Calculated properties

PaTa2B3O12 in P-1 by r2SCAN meta-GGA => volume of the conventional unit cell (36 atoms) 343.1 Å³
rutile-type CaBr2 in P42/mnm by DFT-LDA => cell volume V 186.0 Å³, number of atoms in the cell 6